Simulation summary

* (C$_{2}$H$_{3}$N)$_{2}$(I$_{2}$) (C2/m): r²SCAN+D4 total spin moment 0.00 μB per formula unit